Calculated properties

* a-Zn$_{0.77}$Ga$_{0.23}$O$_{x}$: r2SCAN with HSE06's shift (remark: a learned potential made the glass) refractive index at 633 nm 1.991
* Ti$_{3}$Se$_{4}$ (C2/m), (110) surface plane, 13.3 Å thick: HISS work function 4.62 eV
* NaMgFe(SO$_{4}$)$_{3}$ (R$\bar{3}$): r2SCAN+U field gradient Vzz (S) 1.99 ×10²¹ V/m², field gradient's asymmetry (S) 0.83, quadrupole coupling size (S) 3.34 MHz, highest NQR line (S) 1.85 MHz
* Ir2ZnIn2 (C2/c): r2SCAN states at Fermi level with spin-orbit coupling 0.40 per eV per atom